* C14H24Si2 (#12): r2SCAN+rVV10 average Si Bader charge 2.96 e, average C Bader charge -0.48 e, average H Bader charge 0.04 e
* NiSO4·H2O (#15): r2SCAN+U formation energy relative to the convex hull 0.0 meV/atom, mass density 3.34 g/cc; vs experiment: density 3.357 g/cm³ (monoclinic, 293 K, X-ray density, powder X-ray diffraction)
* CoGe13PSi17 (#6): DFT (r2SCAN) density of states at the Fermi level 0.044 per eV per atom
* holmium platinum germanide (Ho2Pt9Ge3) (#15): DFT (r2SCAN) plasma energy 1.87 eV, RMS Fermi velocity 2.66 ×10⁵ m/s, bulk resistivity × electron mean free path 41.7 ×10⁻¹⁶ Ω m², ω_p,min 1.49 eV, highest plasma frequency ω_p in any direction 2.08 eV, ρλ product along the best axis 35.2 ×10⁻¹⁶ Ω m²
* amorphous Hf33.33O66.67, Pt at an interstitial site, mean over sites: hybrid DFT (HSE06) (remark: this method missed its lab check; a learned potential made the glass) vertical charge transition level above the VBM, charge -1 to 0 2.58 eV, vertical CTL (-1 → 0) depth from the CBM 3.04 eV
* amorphous 95.3TiO2–4.7Ta2O5 (mol%): r2SCAN with HSE06's shift (remark: a learned potential made the glass) calculated E_Tauc 4.056 eV, n(633 nm) 2.427
* uranium platinum germanide (UPt4Ge12) (#204): DFT (r2SCAN) mass density 9.78 g/cc
* Sc-Mg-Cu-Ga compound Sc4MgCuGa2 (#166): DFT (r2SCAN) occupation n_4p per Ga atom 3.0, occupied Ga 4p band centre relative to E_F -2.31 eV